First-principles data

LDA run on PtSnTiSe6 [P312, trigonal] (remark: doubtful: it relaxed to a cell whose proportions differ from the given one's by over 8%) finished: atomic volume = 22 Å3/atom
r²SCAN run on isoferroplatinum (Pt3Fe), at 7.5 GPa (remark: not the ground state) finished: net magnetic moment μ = 1.2 μ_B/atom [experiment: Pt3Fe (disordered fcc, Fm-3m) at ambient pressure: saturation moment per atom 1 μB (disordered by cold working, low temperature)]
rVV10 run on TiAs2O6F2 [P-3, trigonal], keeping the TiP2O6F2 lattice finished: lowest Γ-point phonon frequency excluding acoustic modes (imaginary reported as negative) = 87.95 1/cm
r²SCAN run on PdCaF4 [I4/mcm, tetragonal], (001) surface plane, terminated by half a plane of Pd, with 2 F beneath finished: perpendicular relaxation of the outermost palladium atoms away from the slab's central plane = -1.09 angstrom